Computed values

r2SCAN gives ZnAu₂RhSc₄ (No. 166) a N(E_F) with SOC of 0.65 per eV per atom.
r2SCAN predicts that In₃AuPd₂Y₃ (No. 189) has a V_zz(Y) of 2.94 ×10²¹ V/m², an EFG asymmetry (Y) of 0.43, a V_zz(Pd) of 16.6 ×10²¹ V/m², an EFG asymmetry (Pd) of 0.00, a magnitude of C_Q(Pd) of 264 MHz and a highest zero-field quadrupole resonance frequency of the Pd nuclei of 79.3 MHz.